Crystal; Symmetry; Method; RPBE E_ads(N2, molecular) [eV]
(130)-oriented GeNNb3 surface; Cmcm; RPBE; -0.30